Calculated properties

Within r²SCAN, PaCu5 (space group F-43m) is found to have an n-type DOS effective mass of 2.8 m_0, a N_c at 300 K of 1.2e+20 per cm³, an energy separation to the next conduction band of 0.00 eV, a m_h* of 1.0 m_0, a valence-band density-of-states effective mass of 3.8 m_0 and an effective density of states in the valence band at 300 K of 1.9e+20 per cm³. Antisite O on the N site in amorphous Si40N40O20 was studied in HSE06 (remark: this method failed its lab check in oxides; a learned potential made the glass), where its site-to-site standard deviation of the ε(+1/0) transition level relative to the valence band maximum equals 0.14 eV and its site-to-site standard deviation of the ε(0/-1) transition level relative to the valence band maximum equals 0.93 eV.